Simulation summary

tetragonal CoMn₃ [P4/mmm] by r2SCAN meta-GGA → DOS(E_F) 0.67 per eV per atom
orthorhombic O₃Sn₂Sr [Pcca] by r2SCAN+rVV10 → cell volume per atom 22.5 Å³ per atom
orthorhombic Cd₂HgS₄Sn [Cmmm], on the lattice of HgPb2SnS4 by r2SCAN meta-GGA → average nearest-neighbor distance 2.904 Å, average distance from the Cd site to its 6 nearest neighbors 2.915 Å
monoclinic AgCuF₆In [C2/c] by r2SCAN shifted to the HSE06 gap → long-wavelength refractive index 1.55, high-frequency dielectric constant 2.41, refractive index at 589 nm 1.58, Δn (long-wavelength limit) 0.073, refractive-index anisotropy at 589 nm 0.097, reciprocal dispersive power 20
tetragonal INTh [P4/nmm], at 300 K by r2SCAN+rVV10 → frequency ω at which the normalized cumulative κ_L of 100 nm grains reaches 50% 73 cm^-1, frequency ω at which the normalized cumulative κ_L of 100 nm grains reaches 90% 421 cm^-1
orthorhombic C₅H₉ErN₂O₈ [C222₁] by r2SCAN+rVV10 → 11 component of the elastic stiffness tensor in Voigt notation 75.8 GPa, 12 component of the elastic stiffness tensor in Voigt notation 36.2 GPa, 13 component of the elastic stiffness tensor in Voigt notation 31.8 GPa, 22 component of the elastic stiffness tensor in Voigt notation 95.9 GPa, 23 component of the elastic stiffness tensor in Voigt notation 50.7 GPa, 33 component of the elastic stiffness tensor in Voigt notation 49.7 GPa
tetragonal GeNiSn₂Sr [I4mm] by r2SCAN meta-GGA → 11 component of the elastic stiffness tensor in Voigt notation 115 GPa, 12 component of the elastic stiffness tensor in Voigt notation 46.2 GPa, 13 component of the elastic stiffness tensor in Voigt notation 47.2 GPa, 33 component of the elastic stiffness tensor in Voigt notation 121 GPa, 44 component of the elastic stiffness tensor in Voigt notation 38.2 GPa, 66 component of the elastic stiffness tensor in Voigt notation 38.3 GPa
tetragonal CaCo₄P₂ [P4₂/mnm] by r2SCAN meta-GGA → nearest-neighbour Co–P distance 2.29 Å, nearest-neighbour Ca–P distance 2.75 Å